First-principles data

1. Fr3SnBr5 (C2/c): HSE calculated smallest direct gap 3.57 eV
2. Li2CdSi (Pmma): r²SCAN crystal density 4.00 g/cm³, cohesive energy of the solid 2.41 eV atom⁻¹, density of states at the Fermi level 0.15 per eV per atom
3. CsZnGa6 (R-3m): r²SCAN calculated E_gap 0.00 eV
4. (110)-oriented ordered NaBr0.5Cl0.5 surface (P4/mmm), film thickness 5.8 Å: PBE0@PBE calculated E_gap 6.68 eV
5. zinc blende boron nitride, under biaxial strain of +1% in the (111) plane, other dimensions fixed: WC harmonic average of the effective mass of holes over crystal directions 0.525 mₑ
6. thallium(I) oxide, nanosheet, 180°-twisted bilayer with Tl directly above non-interfacial Tl: PBE+D3(BJ) interlayer binding energy of the bilayer 0.373 J/m²
7. Al3P2As (I-4m2): GFN1-xTB (tight binding) bulk modulus K 69 GPa
8. ScTiBeSi2 (P4/mbm): r²SCAN crystal density 3.51 g/cm³, cohesive energy of the solid 4.93 eV atom⁻¹, density of states at the Fermi level 0.27 per eV per atom
9. Sn2SeS (Pmn21): r2SCAN+rVV10 with independent particles and HSE06's gap, at long wavelengths IPA birefringence Δn(0) in the static limit 0.195, independent-particle refractive index in the long-wavelength limit 3.68
10. FePS (P21/c): r²SCAN ΔE_f -0.50 eV atom⁻¹
11. BaCu4As2 (R-3m): r2SCAN+rVV10 total magnetic moment per atom 0.00 Bohr magnetons per atom
12. BaMnRuSb2 (P4/nmm): r²SCAN calculated E_gap 0.00 eV
13. (010)-oriented AlInGa4As6 surface (Cm), film thickness 6.1 Å: GGA-PBEsol γ_surf 0.69 J/m²
14. (100)-oriented LaAu2Si2 surface (I4/mmm), film thickness 4.4 Å: GGA-PBE γ_surf 1.04 J/m²
15. orthorhombic SiS2 (Ibam): GW (G0W0 from PBE) calculated minimum direct energy gap 4.817 eV
16. CsYMo2O8 (P-3m1): HSE calculated smallest direct gap 5.70 eV, crystal density 3.42 g/cm³, energy relative to the most stable decomposition products -48 meV/atom